{"compound": "TlCa2PuCl8", "space_group": "P2/m, no. 10", "method": "r2SCAN+rVV10", "distance to the next valence band of its spin [eV]": 0.19, "distance to the valence top of the other spin [eV]": 0.98}
{"compound": "K2Y2PaSe6", "space_group": "C2/m, no. 12", "method": "r2SCAN+rVV10", "distance to the next valence band of its spin [eV]": 1.82, "distance to the valence top of the other spin [eV]": 1.73}
{"compound": "K3Na3NiF8", "space_group": "R-3m, no. 166", "method": "r2SCAN+U", "distance to the next valence band of its spin [eV]": 0.00, "distance to the valence top of the other spin [eV]": 0.08}
{"compound": "C2H6MnO6S", "space_group": "Fddd, no. 70", "method": "r2SCAN+U+rVV10", "distance to the next valence band of its spin [eV]": 0.00}
{"compound": "Rb2ZnMnCl6", "space_group": "Fm-3m, no. 225", "method": "r2SCAN+U+rVV10", "distance to the next valence band of its spin [eV]": 0.54}
{"compound": "Ba2MnNbO6", "space_group": "C2/c, no. 15", "method": "r2SCAN+U", "distance to the next valence band of its spin [eV]": 0.66}
{"compound": "RbK2Ni2F7", "space_group": "I4/mmm, no. 139", "method": "r2SCAN+U", "distance to the next valence band of its spin [eV]": 0.00}
{"compound": "Rb2LiUSe4", "space_group": "P2/m, no. 10", "method": "r2SCAN+rVV10", "distance to the next valence band of its spin [eV]": 0.00}
{"compound": "Zn2TaMoO6", "space_group": "P21/m", "method": "r2SCAN+U", "distance to the next valence band of its spin [eV]": 0.00}
{"compound": "Li2V3O6", "space_group": "P1, no. 1", "method": "r2SCAN+U", "distance to the next valence band of its spin [eV]": 0.05}
{"compound": "Na2TlNp3Te6", "space_group": "C2/m, no. 12", "method": "r2SCAN+rVV10", "distance to the next valence band of its spin [eV]": 0.07}
{"compound": "CsAg2CrCl8", "space_group": "P-1", "method": "r2SCAN+U+rVV10", "distance to the next valence band of its spin [eV]": 0.14}